| formula | symmetry | theory | result |
|---|---|---|---|
| hexagonal Mg₄Ir₂InSi | P6̄m2 | r2SCAN meta-GGA | spectral reflectance R(λ) at 450 nm 44 %; spectral reflectance R(λ) at 550 nm 50 %; spectral reflectance R(λ) at 633 nm 56 %; spectral reflectance R(λ) at 650 nm 56 % |
| Ca2NiPtO6 | C2/m | r²SCAN+U | computed bandgap 0.00 eV |
| monoclinic AgMnTe₄ | C2/m | r²SCAN+SOC | Mn orbital moment for magnetization along the b axis 0.039 μB |
| rhombohedral Mg₃PoO₆ | R3̄ | r2SCAN meta-GGA | E_above_hull 32 meV per atom; cohesive energy of the solid 4.52 eV/atom; density 5.35 g/cc; ΔHf (incl. SOC) -2.011 eV/atom |
| rhombohedral RbHoS₂(0001)/orthorhombic RuGa₂(001) | - | r²SCAN+rVV10 | work of separation per unit area 0.322 J m-2; minimum interfacial distance 3.51 Å; interface dipole potential -2.55 eV |
| orthorhombic BaCuScSe₃ | Cmcm | ensemble Monte Carlo (on r²SCAN's valleys corrected by HSE06) | electron velocity roll-off from the peak field Ep to 2E_p 30 %; peak electron drift velocity 0.91 10⁷ cm/s; electric field to reach 90% of the maximum electron drift velocity 110 kV/cm; MC-simulated electron mobility μn along the applied field 85 cm2/V·s; electron peak-velocity field 150 kV/cm; ensemble-averaged electron energy at a field strength of 100 kV/cm 0.103 eV |
| tetragonal K₂PdCl₄F₂ | I4/mmm | r²SCAN shifted to the HSE06 gap | RI (long-wavelength limit) 1.88; high-frequency dielectric constant 3.55; refractive index n (λ = 589 nm) 1.99; optical birefringence (λ → ∞) 0.265; birefringence value (Δn) at λ = 589 nm 0.357; optical absorption edge at 1 μm⁻¹ (direct transitions only) 3.21 eV |
| CsScCl3 | P63/mmc | r²SCAN+rVV10 | free-carrier plasma frequency 2.24 eV; square root of the mean-square Fermi velocity 3.89 ×10⁵ m/s; ρ0λ product 54.2 ×10⁻¹⁶ Ω m²; lowest Drude plasma frequency 0.76 eV; maximum plasma frequency 3.73 eV; figure of merit ρλ along the optimal transport axis 24.8 ×10⁻¹⁶ Ω m² |
| Sr2MgIr3Sn4 | P-4m2 | r2SCAN meta-GGA | shear modulus 23.7 GPa; elastic modulus (E) 65.7 GPa; Poisson's ratio (μ) 0.38; density 8.98 g/cc; inverse volume compressibility 92.7 GPa |
| rhombohedral KBOC | R3m | r2SCAN meta-GGA | K-site Vzz 1.67 ×10²¹ V/m²; EFG asymmetry parameter η at the K site 0.19; K quadrupolar coupling magnitude 2.44 MHz; frequency of the uppermost K NQR line 1.23 MHz; Cl-site Vzz -1.36 ×10²¹ V/m²; EFG asymmetry parameter η at the Cl site 0.00 |
| CoPd5As | P4/mmm | r2SCAN meta-GGA | Pd–As nearest-neighbor distance 2.49 Å; Co–Pd nearest-neighbor distance 2.75 Å; first-neighbor distance r(Pd–Pd) 2.75 Å |
| rhombohedral NaTlI₂ | R3̄m | r²SCAN+SOC | valence-band spin-splitting energy 0.00 meV; VB spin-splitting coefficient α 0.00 eV Å; spin-splitting energy ΔE (CB) 0.00 meV; CB spin-splitting coefficient α 0.00 eV Å |